DFT results

Compound & Space group & System & Method & Result \\
\hline
Ta$_2$W$_4$CN$_5$ & P3m1, trigonal & neutral tungsten vacancy defect (site 1 of 4), 48-atom cell & DFT-r2SCAN & electronic DOS in a window of about ±0.4 eV centered on the Fermi energy 0.302 states/eV per atom \\
intermetallic Zr$_4$FeGa & P4/mcc, tetragonal & - & DFT-PBEsol & electronic DOS in a window of about ±0.4 eV centered on the Fermi energy 1.265 states/eV per atom \\
intermetallic Ti$_6$Rh$_7$Al$_{16}$ & Fm-3m, cubic & neutral rhodium antisite on the titanium site, 29-atom cell & vdW-DF2 & electronic DOS in a window of about ±0.4 eV centered on the Fermi energy 0.562 states/eV per atom \\
barium gallium silicide Ba$_5$GaSi$_2$ & Fmmm, orthorhombic & substitutional lanthanum on the barium site (13-fold site), 1 in 20 & DFT-r2SCAN & electronic DOS in a window of about ±0.4 eV centered on the Fermi energy 0.786 states/eV per atom \\
intermetallic ScNbRuRh & F-43m, cubic & neutral ruthenium vacancy defect, 32-atom cell & HISS & electronic DOS in a window of about ±0.4 eV centered on the Fermi energy 0.607 states/eV per atom \\
FeBiO4 & I41md & - & TPSS & electronic DOS in a window of about ±0.4 eV centered on the Fermi energy 0.157 states/eV per atom; spin polarisation in the vicinity of the Fermi level -34.12 %; maximum spin magnetic moment on a single atom 2.718 Bohr magnetons \\
CaPtGe & P31m & neutral Pt vacancy (next to 3 Ca and 6 Ge), 27-atom cell & DFT-HSE06 & electronic DOS in a window of about ±0.4 eV centered on the Fermi energy 0.430 states/eV per atom \\
V3Zn6Al2Ga & C2/m & at 2 GPa & BEEF-vdW & electronic DOS in a window of about ±0.4 eV centered on the Fermi energy 0.415 states/eV per atom \\
dicobalt silicide & Pnma, orthorhombic & substitutional lithium on the silicon site, 1 in 8 & DFT-PBEsol & electronic DOS in a window of about ±0.4 eV centered on the Fermi energy 1.086 states/eV per atom; net μ$_{spin}$ per cell 0.000 Bohr magnetons; maximum spin magnetic moment on a single atom 0.000 Bohr magnetons \\
HfNbMn2 & P4/mmm & - & DFT-r2SCAN & electronic DOS in a window of about ±0.4 eV centered on the Fermi energy 0.724 states/eV per atom; spin polarisation in the vicinity of the Fermi level -51.03 %; maximum spin magnetic moment on a single atom 0.595 Bohr magnetons \\
C14 TaCo2 & P63/mmc & +1% biaxial strain in the (0001) plane & AM05 & electronic DOS in a window of about ±0.4 eV centered on the Fermi energy 1.438 states/eV per atom; E(ε) − E(0) 4.011 meV atom⁻¹; ⟨σ$_∥$⟩ (tension positive) 5.087 GPa \\
Ca4Ga2N & I41/amd & - & DFT-PBEsol & electronic DOS in a window of about ±0.4 eV centered on the Fermi energy 0.381 states/eV per atom; G$_{Hill}$ 34.01 GPa; VRH-averaged elastic modulus E 82.79 GPa; elastic constant C$_{11}$ 96.01 GPa; elastic constant C$_{12}$ 33.59 GPa; elastic constant C$_{13}$ 27.17 GPa \\